Simulation summary

YPtGe$_{2}$ [Immm], holes by HSE06+SOC -> Seebeck coefficient S at T = 300 K and doping concentration 1e+18 cm⁻³ 4 μV K⁻¹, Seebeck coefficient S at T = 300 K and doping concentration 1e+19 cm⁻³ 4 μV K⁻¹, Seebeck coefficient S at T = 300 K and doping concentration 1e+20 cm⁻³ 3 μV K⁻¹, Seebeck coefficient S at T = 300 K and doping concentration 1e+21 cm⁻³ 5 μV K⁻¹
AgCuIn2Se4 [I-42m], holes by r2SCAN+SOC (remark: The undoped crystal's own electrons and holes change the coefficient by 10 μV/K or more up to 10¹⁹ per cm³ at 300 K, up to 10²⁰ at 600 K and up to 10²⁰ at 900 K, and the second set's often at heavier doping and lower temperature too. Those values, of which some even have their sign reversed, hang on the gap, and on giving electrons and holes the same relaxation time. r2SCAN usually makes a gap too narrow. HSE06 gives these bands a gap of 0.59 eV) -> Seebeck coefficient S at T = 300 K and doping concentration 1e+18 cm⁻³ -45 μV K⁻¹, Seebeck coefficient S at T = 300 K and doping concentration 1e+19 cm⁻³ 198 μV K⁻¹, Seebeck coefficient S at T = 300 K and doping concentration 1e+20 cm⁻³ 159 μV K⁻¹, Seebeck coefficient S at T = 300 K and doping concentration 1e+21 cm⁻³ 63 μV K⁻¹